When Ba₂BiSb₃O₈ (Cm, No. 8) is calculated with PBEsol+D3 (remark: doubtful: it includes the strain energy of another functional's geometry), the energy of mixing from BaBi2O4 and BaSb2O4 in the C2/m structure is 0.889 meV/atom.
When L12 ZrPt3 (Pm-3m) is calculated with rSCAN, the density of states within about 0.2 eV of the Fermi level is 0.144 states/eV per atom.
We ran r²SCAN on KAcZn₂H₈ (P3̄, No. 147) and found that its electron mass (in the ab plane) is 0.95 m_e and its electron mass (along c) is 16 m_e.
When PtF₃ (R3̄c, No. 167) is calculated with MACE-MPA-0 (machine-learned potential) (remark: doubtful: it relaxed to a cell whose proportions differ from the given one's by over 8%; without LO-TO splitting), the top optical phonon is 477 cm-1.